MoAlB4 (Immm) by hybrid DFT (HSE06) => lowest zone-center optical phonon frequency (negative if imaginary) 193.8 cm⁻¹
tin ditelluride (SnTe2) (P-3m1) by rVV10 => lowest zone-center optical phonon frequency (negative if imaginary) 92.23 cm⁻¹
KGaSiS4 (I-4) by SevenNet-l3i5 (machine-learned potential) => lowest zone-center optical phonon frequency (negative if imaginary) 68.79 cm⁻¹
Hf3Ca2O8 (C2/m) by DFT (r2SCAN) => lowest zone-center optical phonon frequency (negative if imaginary) 88.42 cm⁻¹, average high-frequency dielectric constant 3.600, directionally averaged long-wavelength refractive index 1.897
YLa2Sc (I-4m2) by hybrid DFT (HSE06) => lowest zone-center optical phonon frequency (negative if imaginary) -41.35 cm⁻¹
Mg3GeN3 (R-3) by DFT (r2SCAN) => lowest zone-center optical phonon frequency (negative if imaginary) 130.9 cm⁻¹, average lattice thermal conductivity at 300 K 5.355 W/(m K), 300 K lattice thermal conductivity (LTC) transverse to the c axis 5.665 W/(m K), mean phonon thermal conductivity κph at 300 K, excluding phonon-isotope scattering 5.392 W/(m K)
ZnFeLu2O6 (R-3) by DFT (PBEsol) => lowest zone-center optical phonon frequency (negative if imaginary) 97.77 cm⁻¹
SnZrTe4 (P2/m) by r²SCAN+D3(BJ) => lowest zone-center optical phonon frequency (negative if imaginary) 30.33 cm⁻¹
SnAlY (P-6m2) by PET-OMat-S (machine-learned potential) => lowest zone-center optical phonon frequency (negative if imaginary) -71.40 cm⁻¹
ZnCuRu (P4/nmm) by PET-MAD-S 1.6 (machine-learned potential) => lowest zone-center optical phonon frequency (negative if imaginary) 96.74 cm⁻¹
Ag2PbS2 (P-3m1) by DFT (LDA) => lowest zone-center optical phonon frequency (negative if imaginary) 52.17 cm⁻¹
Lu2OSeF2 (R-3m), -1% biaxial strain in the (11-20) plane by DFT (PBEsol) => lowest zone-center optical phonon frequency (negative if imaginary) 54.52 cm⁻¹, average high-frequency dielectric constant 5.111, directionally averaged long-wavelength refractive index 2.261
ThCa2S4 (Cmmm), -1.5% uniaxial strain along [001] by r²SCAN+D3(BJ)-ATM => lowest zone-center optical phonon frequency (negative if imaginary) 62.54 cm⁻¹, average high-frequency dielectric constant 4.579, directionally averaged long-wavelength refractive index 2.140
ordered Ga0.4Al0.2In0.4Sb (R3m) by DFT (PBEsol) => lowest zone-center optical phonon frequency (negative if imaginary) 27.48 cm⁻¹
ordered Sn0.25Si0.25Ge0.5 (P3m1) by DFT (PBEsol) => lowest zone-center optical phonon frequency (negative if imaginary) 33.32 cm⁻¹
Ta2Ca3O8 (R-3m) by DFT (PBEsol) => lowest zone-center optical phonon frequency (negative if imaginary) -83.37 cm⁻¹, average high-frequency dielectric constant 3.692, directionally averaged long-wavelength refractive index 1.921, Δn (ne − no) 0.042
Ba2LaTaO6 (R-3), +2.4% biaxial strain in the (10-10) plane by DFT (PBEsol) => lowest zone-center optical phonon frequency (negative if imaginary) 50.11 cm⁻¹
Ag4O3 (I4_1/amd) by DFT (r2SCAN) => lowest zone-center optical phonon frequency (negative if imaginary) -85.62 cm⁻¹
W2TiSi2C5 (R3m), +1% uniaxial strain along [0001] by PET-MAD-S 1.6 (machine-learned potential) => lowest zone-center optical phonon frequency (negative if imaginary) 59.18 cm⁻¹
LuScZnIn (I4/mmm), +3% biaxial strain in the (110) plane by DFT (PBEsol) => lowest zone-center optical phonon frequency (negative if imaginary) 60.20 cm⁻¹
PdCoSi (P4/nmm) by SevenNet-0 (machine-learned potential) => lowest zone-center optical phonon frequency (negative if imaginary) 99.88 cm⁻¹
CuAsN2 (I-42d) by GAM => lowest zone-center optical phonon frequency (negative if imaginary) 88.02 cm⁻¹
full-Heusler SnPd2Y by AM05 => lowest zone-center optical phonon frequency (negative if imaginary) 68.08 cm⁻¹
L1₂-ordered AgPd3, -2.25% biaxial strain in the (001) plane by EAM (force field) => lowest zone-center optical phonon frequency (negative if imaginary) 118.2 cm⁻¹
CuAuCa2P2 (P-6m2), +0.5% biaxial strain in the (10-10) plane by hybrid DFT (HSE06) => lowest zone-center optical phonon frequency (negative if imaginary) 75.94 cm⁻¹
pyrochlore V2Lu2O7, at 6 GPa by DFT (PBEsol) => lowest zone-center optical phonon frequency (negative if imaginary) -312.7 cm⁻¹
ordered MgPb2S2.5Se0.5 (Pmm2) by MACE-MPA-0 (machine-learned potential) => lowest zone-center optical phonon frequency (negative if imaginary) -126.2 cm⁻¹
C2H4O2SSe (Pc), at 6 GPa by HSE06+D3(BJ) => lowest zone-center optical phonon frequency (negative if imaginary) 43.21 cm⁻¹
ZnNa2SiS2Se2 (Fmm2), +2.4% biaxial strain in the (010) plane by DFT (r2SCAN) => lowest zone-center optical phonon frequency (negative if imaginary) 67.22 cm⁻¹, average high-frequency dielectric constant 4.275, directionally averaged long-wavelength refractive index 2.068
MnCrNb2 (Fm-3m) by PET-OMat-S (machine-learned potential) => lowest zone-center optical phonon frequency (negative if imaginary) 228.7 cm⁻¹
Pt5Pd (C2/m) by DFT (PBEsol) => lowest zone-center optical phonon frequency (negative if imaginary) 84.00 cm⁻¹
OsNaCsO4 (I-4) by DFT (r2SCAN) => lowest zone-center optical phonon frequency (negative if imaginary) 71.21 cm⁻¹, average high-frequency dielectric constant 2.449, directionally averaged long-wavelength refractive index 1.565